Simulation summary

Calculations on ZrNbV2Ge2 in P4mm with DFT-PBEsol yield a unit-cell volume (6 atoms) of 94.13 Å³ and a volume per atom of 15.69 Å³.